r2SCAN with spin–orbit coupling predicts that calcium copper nitride (Ca6Cu3N5) (P42mc, tetragonal) has a r2SCAN+SOC band gap of 1.12 eV.

r2SCAN+U predicts that europium rhenium oxide (EuRe2O8) (P-3m1, trigonal) has an average on-site plus induced spin moment μs per Eu of 6.99 μ_B.

MS2 gives intermetallic RuRh2 (Immm, orthorhombic) a DOS near EF (about ±0.2 eV) of 0.895 states/eV per atom and a mean carrier speed at the Fermi energy of 5.084 10⁵ m/s.

DD-RSH-CAM predicts that interstitial H in cubic SrTiO3 (Pm-3m) (remark: The perfect crystal gains by a distortion that a defect or a carrier set off in another calculation, so it is probably unstable at 0 K, and these numbers are for the undistorted form) has a zero-phonon line energy E_ZPL for capture of a hole by the defect with charge 0 of 3.80 eV, a reorganisation energy λ for hole capture by a centre of charge 0 of 0.79 eV, an average vibrational quantum for hole capture by a center of charge 0 of 97 meV, a Huang–Rhys factor (lower bound) for hole capture in the 0 charge state of 8.2 and a vertical emission energy for radiative hole capture by the 0 state of 3.00 eV.

DFT-r2SCAN gives intermetallic BaLa5Zn4 (P4/mmm, tetragonal) a local magnetic moment on Ba of 0.19 μ_B.

PET-OMAD-S (machine-learned potential) predicts that MoNi2Al (P4/mmm) has a V/N of 12.2 A^3/atom.

DFT-r2SCAN predicts that a self-trapped electron polaron in perovskite CaZrS3 (Pnma, orthorhombic) (remark: no self-trapped carrier was found) has a trapping energy of 0.00 eV.

r2SCAN+U gives nickel gallium aluminum oxide (NiGaAlO4) (Imma, orthorhombic) a calculated bandgap energy of 2.73 eV.